Computed values

At the r2SCAN+rVV10 level, a C$_{17}$H$_{9}$Cl$_{2}$NO$_{3}$Pb(100) slab (P-1) (terminated by Cl over H) shows an outer atoms move out from slab middle (Cl) of -0.68 Å.

According to r2SCAN meta-GGA, the (001) surface of Ba2ZnB6O12 (P-1) (ending in Zn over O) has an outer atoms move out from slab middle (Zn) of -0.34 Å.

At the r2SCAN meta-GGA level, a NiCoCr$_{4}$S$_{8}$(310) slab (F-43m) (terminated by half a plane of Cr$_{2}$S$_{4}$ over 2 S) shows an outer atoms move out from slab middle (S) of 0.12 Å and an outer atoms move out from slab middle (Cr) of -0.59 Å.

At the r2SCAN meta-GGA level, a VB$_{3}$(10-11) slab (R-3m) (terminated by B over B and B) shows an outer atoms move out from slab middle (B) of -0.02 Å.

At the r2SCAN meta-GGA level, the (0001) surface of Ca5Nb4O15 (P-3m1) (ending in Ca over 3 O) shows an outer atoms move out from slab middle (Ca) of -0.66 Å.

According to r2SCAN meta-GGA, the (100) surface of Pr9Ga4 (I4/m) (ending in half a plane of Pr over Pr and PrGa) has an outer atoms move out from slab middle (Pr) of -0.27 Å.

At the r2SCAN+rVV10 level, a rock salt BaSe(210) slab (Fm-3m) (terminated by half a plane of BaSe over BaSe) shows an outer atoms move out from slab middle (Ba) of -0.10 Å and an outer atoms move out from slab middle (Se) of -0.05 Å.

According to r2SCAN meta-GGA, a Ba$_{2}$LaSbO$_{6}$(11-20) slab (R-3) (terminated by half a plane of O over O) has an outer atoms move out from slab middle (O) of -0.50 Å.

At the r2SCAN+U level, a TaVO$_{4}$(001) slab (C2/m) (terminated by 2 O over VO) shows an outer atoms move out from slab middle (O) of 0.00 Å.

At the r2SCAN meta-GGA level, an Y$_{2}$In(11-20) slab (P6$_{3}$/mmc) (terminated by Y$_{2}$In over Y$_{2}$In) shows an outer atoms move out from slab middle (In) of -0.09 Å.

At the r2SCAN meta-GGA level, a half-Heusler HfIrSb(100) slab (terminated by half a plane of Ir over HfSb) shows an outer atoms move out from slab middle (Ir) of -0.39 Å.

According to r2SCAN meta-GGA, a monoclinic BaSi$_{2}$O$_{5}$(001) slab (terminated by half a plane of Ba over O) has an outer atoms move out from slab middle (Ba) of -0.21 Å.

At the r2SCAN meta-GGA level, an Y$_{2}$Ni$_{2}$Sn(011) slab (Immm) (terminated by half a plane of Sn over YNi) shows an outer atoms move out from slab middle (Sn) of -0.09 Å.

At the r2SCAN+rVV10 level, a Sc$_{5}$AsTe$_{5}$(001) slab (C2/m) (terminated by half a plane of Te over Te and Sc) shows an outer atoms move out from slab middle (Te) of 0.06 Å.

According to r2SCAN meta-GGA, a MgGa$_{2}$O$_{4}$(100) slab (P4$_{1}$22) (terminated by half a plane of Ga$_{2}$O$_{4}$ over MgGa$_{3}$O$_{4}$) has an outer atoms move out from slab middle (Ga) of -0.22 Å.

At the r2SCAN+rVV10 level, the (010) surface of Ba2YGaTe5 (Cmc21) (ending in YTe over Te) shows an outer atoms move out from slab middle (Te) of 0.08 Å and an outer atoms move out from slab middle (Y) of -0.41 Å.

According to r2SCAN meta-GGA, a Sr$_{3}$Nb$_{2}$O$_{8}$(0001) slab (R-3m) (terminated by Sr over 3 O) has an outer atoms move out from slab middle (Sr) of -0.21 Å.

At the r2SCAN meta-GGA level, a SiO$_{2}$(21-30) slab (P6$_{3}$22) (terminated by O over Si$_{2}$O, O and O) shows an outer atoms move out from slab middle (O) of -0.83 Å.

According to r2SCAN meta-GGA, a Ba$_{2}$SmReO$_{6}$(110) slab (Fm-3m) (terminated by 2 O over Ba$_{2}$SmReO$_{2}$) has an outer atoms move out from slab middle (O) of -0.29 Å.

At the r2SCAN meta-GGA level, a B2 AgZn(100) slab (terminated by half a plane of Zn over Ag) shows an outer atoms move out from slab middle (Zn) of -0.27 Å.

According to r2SCAN meta-GGA, an YNi$_{2}$B$_{2}$(310) slab (C2/c) (terminated by NiB$_{2}$ over Y) has an outer atoms move out from slab middle (Ni) of -0.14 Å.

According to r2SCAN meta-GGA, a Sr$_{2}$PtGe(001) slab (P2$_{1}$/m) (terminated by Sr over Pt) has an outer atoms move out from slab middle (Sr) of -0.14 Å.

According to r2SCAN+U, a VO(101) slab (Pmmn) (terminated by VO over VO) has an outer atoms move out from slab middle (O) of -0.01 Å and an outer atoms move out from slab middle (V) of -0.05 Å.

According to r2SCAN+rVV10, the (001) surface of Rb3BAs2 (C2/c) (ending in Rb over As) has an outer atoms move out from slab middle (Rb) of -0.15 Å.

According to r2SCAN meta-GGA, a LaMnCuGe$_{2}$(001) slab (I-4m2) (terminated by half a plane of La over Ge) has an outer atoms move out from slab middle (La) of -0.36 Å.

At the r2SCAN meta-GGA level, a Ca$_{2}$MgPt$_{2}$(011) slab (Immm) (terminated by half a plane of Mg over Pt) shows an outer atoms move out from slab middle (Mg) of 0.04 Å.

According to r2SCAN meta-GGA, a TiAu(100) slab (P4/mmm) (terminated by half a plane of Au over Ti) has an outer atoms move out from slab middle (Au) of -0.01 Å.

According to r2SCAN meta-GGA, an olivine Mn$_{2}$GeS$_{4}$(100) slab (terminated by Mn over 2 S) has an outer atoms move out from slab middle (Mn) of -1.54 Å.

At the r2SCAN meta-GGA level, a LaMgB$_{3}$O$_{7}$(010) slab (Cmme) (terminated by half a plane of LaO over BO) shows an outer atoms move out from slab middle (La) of -0.33 Å and an outer atoms move out from slab middle (O) of 0.09 Å.

At the r2SCAN meta-GGA level, the (110) surface of Ag2SbBS4 (Pmn21) (ending in BS over S) shows an outer atoms move out from slab middle (S) of 0.09 Å and an outer atoms move out from slab middle (B) of -0.54 Å.

At the r2SCAN meta-GGA level, an orthorhombic Ni$_{3}$Sb(010) slab (terminated by half a plane of NiSb over 2 Ni) shows an outer atoms move out from slab middle (Ni) of -0.24 Å and an outer atoms move out from slab middle (Sb) of 0.02 Å.

According to r2SCAN meta-GGA, the (100) surface of ZnBeS2 (Pna21) (ending in ZnBeS2 over ZnBeS2) has an outer atoms move out from slab middle (S) of 0.10 Å, an outer atoms move out from slab middle (Be) of -0.49 Å and an outer atoms move out from slab middle (Zn) of -0.43 Å.